With r²SCAN, we obtain for Co3NiAs12 (R-3) an on-site magnetic moment m_Co of 0.13 μ_B and an on-site magnetic moment m_Ni of 0.20 μ_B. Calculations on FeRhAu (Cmcm) with r²SCAN yield a 450 nm reflectance of 57 %, a 550 nm reflectance of 60 %, a 633 nm reflectance of 61 % and a 650 nm reflectance of 61 %. With HSE06 + spin-orbit coupling, we obtain for Sr5Bi2Te2S6 (P-3m1) a Seebeck coefficient S of the undoped material at 300 K of -555 uV/K, a Seebeck coefficient S of the undoped material at 600 K of -332 uV/K and a Seebeck coefficient S of the undoped material at 900 K of -244 uV/K. Calculations on K8SrTe6 (I-42m) with r2SCAN+rVV10 yield an absorption cross section per particle volume (C_abs/V) for a small sphere immersed in water, 400 to 700 nm of 0.71 μm²/μm³ and an absorption cross section per particle volume (C_abs/V) for a small sphere immersed in water, 700 to 1350 nm of 15 μm²/μm³. With r2SCAN+rVV10 with HSE06 band edges, we obtain for RuAl(110) on LaAlO3(10−14) (rhombohedral perovskite structure) a ΦBn of 1.66 eV. With r2SCAN with HSE06 band edges, we obtain for a zinc vacancy (VZn) in ZnAlON (Pmc21) a zero-phonon line for electron capture in charge state -1 of 1.04 eV, a Franck-Condon shift dFC for capture of an electron by a center of charge -1 of 0.70 eV, a ⟨ħω⟩ (e⁻ capture, initial q = -1) of 72 meV, a lower-bound Huang-Rhys factor for capture of an electron by the defect with charge -1 of 9.7 and a classical barrier for nonradiative electron capture in the -1 charge state of 0.04 eV. With r²SCAN, we obtain for NaEuCu2F8 (I422) a gravimetric heat capacity at constant volume (298 K) of 0.570 J g⁻¹ K⁻¹. Calculations on nitrogen substituting for oxygen (NO) in Li3Zn2SbO6 (C2/m) (on the 8j site with fractional coordinates 0.23, 0.34, 0.74) with r2SCAN with HSE06 band edges yield a charge-state transition level (0/1−) referenced to the VBM of 1.98 eV and a charge-state transition level (0/1−) under the CBM of 2.57 eV.